Simulation summary

[DFT-r2SCAN] LiSrPdH3 [P63/mmc]: total spin moment per formula unit = 0.00 μB
[PBEsol+SOC] Co5Al [P4/mmm]: total magnetization per formula unit = 7.25 μB
[r2SCAN+U+rVV10] CuAgBr4 [C2/c]: total magnetic moment = 0.00 μB per formula unit
[DFT-r2SCAN] Co2Ca2Si2C [C2/m]: magnetic moment = 0.00 μB/formula unit